According to r2SCAN+rVV10, Mg2TlSn2As5 (magnesium thallium tin arsenide) [P1] has a volume of the unit cell (Z = 8) of 2233 Å³ and a volume per atom of 27.91 Å³.

According to r2SCAN+U, Cu2MnF6 [P21/c] has a volume of the unit cell of 214.2 Å³ and a number of formula units Z of 2.

At the r2SCAN+rVV10 level, SrMg2O3 (strontium magnesium oxide) [Immm] shows a volume of the unit cell of 145.2 Å³, a number of formula units Z of 2 and a volume per atom of 12.10 Å³.

At the DFT-PBE level, LaUIr2Si6 [P4mm] shows a volume of the unit cell of 176.6 Å³, a number of atoms in the cell of 10 and a volume per atom of 17.66 Å³.

At the DFT-r2SCAN level, GaAlN2 (gallium aluminum nitride) [Pmc21] shows a volume of the unit cell of 87.12 Å³ and a number of formula units Z of 2.

At the DFT-r2SCAN level, Y2TiS5 (yttrium titanium sulfide) [Pnma] shows a volume of the unit cell of 618.9 Å³, a number of formula units Z of 4 and a volume per atom of 19.34 Å³.

At the DFT-HSE06 level, Ru4Rh2NiAl7 [C2/m] shows a volume of the unit cell of 360.5 Å³, a number of atoms in the cell of 28 and a volume per atom of 12.87 Å³.

At the DFT-PBEsol level, intermetallic CoNiSn [F-43m] (remark: not the ground state) shows a volume of the unit cell (12 atoms) of 183.7 Å³.